Simulation summary

According to r²SCAN, Hf7SiO16 (space group P1) has a ΔE(VB1–VB2) of 0.02 eV. At the r2SCAN+rVV10 level, Ca3PbTe4 (space group Cmmm) shows a ΔE(VB1–VB2) of 0.03 eV. At the r²SCAN level, Ca2SiS8O28 (space group P21/c) shows a ΔE(VB1–VB2) of 0.00 eV. At the r²SCAN level, Na3As (space group P63cm) shows a ΔE(VB1–VB2) of 0.00 eV. According to r2SCAN+rVV10, LiAlPo2 (space group I-42d) has a ΔE(VB1–VB2) of 0.13 eV. According to r²SCAN, MgHfWO6 (space group P42nm) has a ΔE(VB1–VB2) of 0.24 eV. According to r2SCAN+rVV10, Ca2SeAt2 (space group R-3m) has a ΔE(VB1–VB2) of 0.00 eV. According to r2SCAN+rVV10, C14H11ClN4O2S (space group P-1) has a ΔE(VB1–VB2) of 0.00 eV. According to r2SCAN+rVV10, BaAg2SiTeS3 (space group Cm) has a ΔE(VB1–VB2) of 1.19 eV. At the r²SCAN level, LiZr(CO3)(PO4) (space group P21) shows a ΔE(VB1–VB2) of 0.00 eV. At the r2SCAN+rVV10 level, C10H10N2O4 (space group P-1) shows a ΔE(VB1–VB2) of 0.01 eV. According to r2SCAN+rVV10, BaSrOTe (space group P4/nmm) has a ΔE(VB1–VB2) of 0.05 eV. According to r2SCAN+rVV10, Nd3S2Cl5 (space group P21/c) has a ΔE(VB1–VB2) of 0.00 eV. At the r²SCAN level, K2SrPa2O7 (space group I4/mmm) shows a ΔE(VB1–VB2) of 0.06 eV. At the r2SCAN+rVV10 level, C15H9F5N2O2 (space group P-1) shows a ΔE(VB1–VB2) of 0.00 eV. At the r2SCAN+rVV10 level, C5H6ClN3O (space group P21/c) shows a ΔE(VB1–VB2) of 0.00 eV.